Computed values

r2SCAN+rVV10 gives SiB0.176 glass (2.456 g/cm3) (remark: a learned potential made the glass) a harmonic heat capacity (500 K) of 0.883 J/(g K) and a harmonic heat capacity (600 K) of 0.910 J/(g K).
r2SCAN with spin–orbit coupling predicts that Y3Fe13B2 (space group P6/mmm, hexagonal) has a magnetic anisotropy constant of -1.21 MJ/m³, a magnetic anisotropy energy of -0.14 meV per magnetic atom and a spin magnetisation of 1.35 T.
HSE06 hybrid DFT gives Na2Fe3Cl8 (space group R-3, rhombohedral) a calculated band gap of 3.87 eV.
r2SCAN meta-GGA gives AuZn6Ga (space group P-1, triclinic) a volume of 15.8 Å³ per atom.
r2SCAN meta-GGA predicts that PdPt4Ag (space group P4/mmm, tetragonal) has a magnetisation of 0.093 T and a spin polarisation at Fermi level of -4 %.
r2SCAN+rVV10 predicts that germanium-antimony-tellurium glass (30 at.% Ge, 36 at.% Sb and 34 at.% Te) (remark: a learned potential made the glass; this method failed its lab check; its conductivities tend to be low) has a Allen-Feldman thermal conductivity (100 K) of 0.147 W/(m K), a Allen-Feldman thermal conductivity (150 K) of 0.153 W/(m K), a Allen-Feldman thermal conductivity (200 K) of 0.155 W/(m K), a Allen-Feldman thermal conductivity (250 K) of 0.156 W/(m K), a Allen-Feldman thermal conductivity (400 K) of 0.158 W/(m K) and a Allen-Feldman thermal conductivity (500 K) of 0.158 W/(m K).
r2SCAN meta-GGA predicts that V3Cr3Mn2 (space group Pmmm, orthorhombic) has an absorption of a small sphere in water (400 to 700 nm) of 8.5 μm²/μm³ and an absorption of a small sphere in water (700 to 1350 nm) of 4.8 μm²/μm³.
r2SCAN meta-GGA predicts that Sr11In3Ga4 (space group Fm-3m, cubic) has a mean phonon frequency (Sr) of 85 cm-1, a mean phonon frequency (In) of 71 cm-1 and a mean phonon frequency (Ga) of 115 cm-1.
r2SCAN meta-GGA predicts that Sr2Pt3Al9 (space group Cmcm, orthorhombic) has a reflectance (450 nm) of 54 %, a reflectance (550 nm) of 54 %, a reflectance (633 nm) of 52 % and a reflectance (650 nm) of 52 %.
r2SCAN+rVV10 shifted to the HSE06 gap gives Cs2MnRhS4 (space group C2/c, monoclinic) a refractive index at long wavelengths of 2.86, an electronic permittivity of 8.17, a refractive index at 589 nm of 2.17, a birefringence at long wavelengths of 0.704, a birefringence at 589 nm of 1.116 and an onset of direct absorption at 1 per μm of 0.91 eV.
r2SCAN+rVV10 gives BiSnTe3 (space group R3m) a bulk modulus of 32 GPa.
r2SCAN meta-GGA predicts that CaAs2P (space group P-1) has a field gradient Vzz (Ca) of 1.73 ×10²¹ V/m², a field gradient's asymmetry (Ca) of 0.85, a quadrupole coupling size (Ca) of 1.70 MHz, a highest NQR line (Ca) of 0.337 MHz, a field gradient Vzz (P) of -8.53 ×10²¹ V/m² and a field gradient's asymmetry (P) of 0.08.
rev-vdW-DF2 predicts that Ca2Pd2Ag (space group Immm, orthorhombic) (remark: doubtful: it includes the strain energy of another functional's geometry) has an energy of formation of -0.58 eV per atom.
r2SCAN meta-GGA gives Rh4Sn3As (space group Pm) (remark: metallic, and in good metals electrons carry most of the heat) a bulk over shear modulus of 2.96, a longitudinal sound speed of 4.54 km/s, a transverse sound speed of 2.19 km/s, a mean sound speed of 2.46 km/s, a Debye temperature of 281 K and a minimum lattice thermal conductivity of 0.73 W/(m K).
DFT (PBEsol) predicts that BaAl2ZrO6 (space group R32, rhombohedral) (under 6 GPa) has a mean electron mass of 1.52 electron masses.
r2SCAN+rVV10 predicts that HoTe2O5Cl (space group P-1, triclinic) has a bulk modulus of 39 GPa.